Calculated properties

CrMnB in C2/c | DFT (r2SCAN) | energy above hull 60 meV/atom | cohesive energy 4.55 eV/atom | states at Fermi level 0.39 per eV per atom | unenhanced Sommerfeld coefficient 2.73 mJ/(mol K²) | density 6.90 g/cm³
zirconium titanium selenide ZrTiSe₃ in #12 | DFT (r2SCAN) | energy above hull 70 meV/atom | cohesive energy 5.00 eV/atom | states at Fermi level 0.43 per eV per atom | unenhanced Sommerfeld coefficient 5.05 mJ/(mol K²) | density 5.59 g/cm³
Co-Ni-Rh compound Co₂NiRh in #51 | DFT (r2SCAN) | energy above hull 41 meV/atom | cohesive energy 4.87 eV/atom | states at Fermi level 0.94 per eV per atom | unenhanced Sommerfeld coefficient 8.84 mJ/(mol K²) | density 9.96 g/cm³
Sr4Pd3Zn in Pmm2 | DFT (r2SCAN) | energy above hull 21 meV/atom | cohesive energy 3.15 eV/atom | states at Fermi level 0.52 per eV per atom | unenhanced Sommerfeld coefficient 9.76 mJ/(mol K²) | density 5.39 g/cm³